Computed values

When Mn1 W1 (space group Pm-3m) (j: 1.0, double counting: fixed, bands: r2scan, kelvin: 600) is calculated with r2SCAN+DMFT at 600 K with J = 1 eV and a fixed double counting, paramagnetic, the DMFT gap in the paramagnetic phase is 0.0 eV, the largest persistent on-site moment along one axis in the paramagnetic DMFT solution is 0.96 μ_B and the largest equal-time local moment along one axis in DMFT is 2.11 μ_B.
When Ti3Ru2Ag (space group P4/mmm) is calculated with r²SCAN, the reflectance at 450 nm is 53 %, the reflectance at 550 nm is 52 %, the reflectance at 633 nm is 55 % and the reflectance at 650 nm is 55 %.